barium hafnium sulfide BaHfS3 (P6_3mc); r2SCAN; magnetic moment 0.00 μB/formula unit
Cr-Ir-Ni compound CrIr2Ni9 (P4/mmm); optB88-vdW (remark: another spin order may be lower); magnetic moment 2.41 μB/formula unit
protactinium vanadium oxide Pa2VO6 (C2/m); r2SCAN; magnetic moment 0.00 μB/formula unit
TiSi2C2Sn (P3m1); vdW-DF; magnetic moment 0.26 μB/formula unit